DFT results

Br4INi in C2/c was studied in r2SCAN+U+rVV10, where its energy above hull equals 115 meV/atom, its states at Fermi level equals 0.31 per eV per atom, its unenhanced Sommerfeld coefficient equals 4.38 mJ/(mol K²), its density equals 4.53 g/cm³ and its formation energy with spin-orbit coupling equals -0.251 eV/atom.

Within DFT (r2SCAN), terbium aluminum germanide (TbAl2Ge2) in P-3m1 is found to have an energy above hull of 0.0 meV/atom, a states at Fermi level of 0.29 per eV per atom, an unenhanced Sommerfeld coefficient of 3.40 mJ/(mol K²) and a density of 5.74 g/cm³.